Calculations on CaMnO₆SrTi (space group Pmmm) with PET-OMat-S (machine-learned potential) yield a unit cell volume of 115.9 Å³ and a number of atoms in the cell of 10. With LDA, we obtain for PbFCl-type BaFI a unit cell volume of 160.1 Å³ and a number of formula units Z of 2. Calculations on CuIn₅ (space group P4/mmm) with r2SCAN yield a unit cell volume of 139.1 Å³ and a number of atoms in the cell of 6. Calculations on Au₃LaO₆ (space group P3̄m1) with r2SCAN yield a unit cell volume of 152.6 Å³ and a number of atoms in the cell of 10. With AM05, we obtain for InRh₂Zn (space group P4/mmm) a unit cell volume (4 atoms) of 58.83 Å³. With r2SCAN+D3(BJ), we obtain for AgMgO₆Se₂ (space group C2/m) a unit cell volume of 286.3 Å³ and a number of atoms in the cell of 20. With r2SCAN+rVV10, we obtain for C₂N₂NiS₂ (space group C2/m) a unit cell volume of 218.7 Å³ and a number of formula units Z of 2. With PET-OMAD-S (machine-learned potential), we obtain for MgS₃Zn₂ (space group P3m1) a unit cell volume of 121.7 Å³ and a number of formula units Z of 1. Calculations on Ni₅SbTe₂ (space group I4/mmm) with rVV10 yield a unit cell volume (Z = 2) of 284.8 Å³. Calculations on Be₂OTe (space group Cm) with PET-OMAD-S (machine-learned potential) yield a unit cell volume of 389.1 Å³, a number of atoms in the cell of 24 and a volume per atom of 16.21 Å³. Calculations on KLiTe (space group F4̄3m) with r2SCAN yield a unit cell volume (Z = 4) of 353.0 Å³. With r2SCAN+rVV10, we obtain for Al₈Ga₂₃Sb₃₂Ti (space group Cmm2) a unit cell volume (128 atoms) of 3680 Å³.